[GAM] trigonal Zn3Cd4MgS8 [P3m1]: calculated band gap = 1.8 eV
[r²SCAN] Sc3GeSe2 [Immm]: volume = 21 Å³ per atom